- Sr$_2$CaBiN (space group P4/mmm): r²SCAN+rVV10 bulk elastic modulus 53 GPa